First-principles data

- SrH2PbO2BrCl in Cm, no. 8: DFT (r2SCAN) cell volume V 300.1 Å³, number of formula units Z 2, volume per atom 18.76 Å³
- Ag2TiBr6 in R-3: r2SCAN+rVV10 volume of the unit cell (hexagonal axes, 27 atoms) 720.4 Å³, volume per atom 26.68 Å³
- tetragonal thallium indium telluride: DFT (r2SCAN) unit-cell volume (Z = 4) 545.4 Å³
- B5SbAs4 in R3m, no. 160: DFT (PBEsol) volume of the conventional unit cell (hexagonal axes, 30 atoms) 434.6 Å³
- Ir2AuZn3 in P4/mmm, no. 123: hybrid DFT (HSE06) unit cell volume 85.69 Å³, number of formula units Z 1
- C15 LuIr2: SevenNet-l3i5 (machine-learned potential) volume of the unit cell (Z = 8) 424.9 Å³
- RhPdIn2 in Fm-3m, no. 225: DFT (PBEsol) unit cell volume 267.1 Å³, number of formula units Z 4
- CrMo7N8 in P3m1: MACE-MPA-0 (machine-learned potential) (remark: doubtful) conventional cell volume (16 atoms) 155.8 Å³
- NiCu3 in Pm-3m: DFT (r2SCAN) unit cell volume 44.64 Å³, number of atoms in the cell 4
- Mg6SSe4Te in P3m1, no. 156: PET-OMat-S (machine-learned potential) unit cell volume 329.3 Å³, number of atoms in the cell 12, volume per atom 27.44 Å³
- ThTa2O7 in C2/m, no. 12: DFT (r2SCAN) volume of the unit cell (40 atoms) 500.0 Å³, volume per atom 12.50 Å³
- Sr2Zn3CdO6 in C2, no. 5: DFT (r2SCAN) unit cell volume 311.9 Å³, number of atoms in the cell 24
- BiGaSe3 in P2_1/m, no. 11: DFT (r2SCAN) volume of the conventional unit cell (Z = 2) 310.8 Å³
- CaSnN2O8 in C2/m, no. 12: DFT (r2SCAN) volume of the conventional unit cell 267.0 Å³, number of atoms in the cell 24
- CuCrF8 in P-1, no. 2: r2SCAN+U+rVV10 cell volume (20 atoms) 251.6 Å³
- TiRuRhIn in R-3m: DFT (r2SCAN) volume of the unit cell (hexagonal axes, 24 atoms) 368.6 Å³, volume per atom 15.36 Å³
- NaLiMgSe2 in P3m1, no. 156: DFT (r2SCAN) volume of the conventional unit cell (Z = 1) 111.5 Å³
- Mg8S5Se2Te in P3m1, no. 156: hybrid DFT (HSE06) conventional cell volume (16 atoms) 395.7 Å³
- MgO in Fm-3m: rev-vdW-DF2 volume of the unit cell (Z = 4) 75.76 Å³, volume per atom 9.470 Å³
- Tb6Al3Sb in Pmc2_1, no. 26: DFT (r2SCAN) cell volume V 541.4 Å³, number of atoms in the cell 20, volume per atom 27.07 Å³
- lithium iodide (LiI) in Fm-3m, no. 225: DFT (PBE) conventional cell volume 218.3 Å³, number of formula units Z 4
- Ca2RhN2 in I4/mmm, no. 139: DFT (r2SCAN) cell volume V (10 atoms) 158.3 Å³, volume per atom 15.83 Å³
- Mo5B2P in I4/mcm, no. 140: PET-OMat-S (machine-learned potential) unit-cell volume 398.7 Å³, number of atoms in the cell 32
- Cd5ZnSe4Te2 in P3m1: PET-OMat-S+D3(BJ) (machine-learned potential) unit cell volume 355.0 Å³, number of atoms in the cell 12